Computed values

trigonal AgCu8In3 [P3m1], Ge_In defect (next to 3 Ag, 12 Cu and 1 In), 1/9 substitution / PBEsol / density of states within about 0.4 eV of the Fermi level: 0.311 states/eV per atom
tetragonal Y2Au2Pb [P42/mnm], Sn_Pb defect, 1/8 substitution / r2SCAN / density of states within about 0.4 eV of the Fermi level: 0.441 states/eV per atom
monoclinic Ta9AsTe17 [Cm] / HISS / density of states within about 0.4 eV of the Fermi level: 0.286 states/eV per atom
LaMn2Si2N [Cmmm], -1% uniaxial strain along [100] / PBEsol / density of states within about 0.4 eV of the Fermi level: 0.698 states/eV per atom / largest spin moment on one atom: 1.826 μB / energy relative to the unstrained cell: 1.233 meV/atom / uniaxial stress, positive in tension: -2.884 GPa
cubic RhPtSi [F-43m], Fe_Pt defect, 1/8 substitution / HSE06 / density of states within about 0.4 eV of the Fermi level: 0.258 states/eV per atom / spin polarisation near the Fermi level: -15.30 % / net spin moment of the cell: 3.717 μB / largest spin moment on one atom: 3.249 μB
Zr6ScGa2P3 [C2/m] / r2SCAN / density of states within about 0.4 eV of the Fermi level: 0.753 states/eV per atom
Cu6InSn [P-6m2] / LDA / density of states within about 0.4 eV of the Fermi level: 0.291 states/eV per atom
rhombohedral Hf4NbCN4 [R3m], neutral v_Hf defect (site 1 of 4), 30-atom simulation cell / PBEsol (remark: doubtful: it relaxed to a cell whose proportions differ from the given one's by over 8%) / density of states within about 0.4 eV of the Fermi level: 0.247 states/eV per atom
monoclinic Cd5SnS5Se [Pm] / PBEsol / density of states within about 0.4 eV of the Fermi level: 0.110 states/eV per atom
trigonal LaRh2P2 [P3221], neutral La_i defect, 30-atom simulation cell / r2SCAN / density of states within about 0.4 eV of the Fermi level: 0.451 states/eV per atom
orthorhombic Fe3PtPdNi7 [Pmm2] / PBEsol / density of states within about 0.4 eV of the Fermi level: 0.904 states/eV per atom / spin polarisation near the Fermi level: -57.89 % / largest spin moment on one atom: 3.036 μB
triclinic Hf5In2 [P-1], Pb_In defect, 1/8 substitution / PBEsol / density of states within about 0.4 eV of the Fermi level: 0.904 states/eV per atom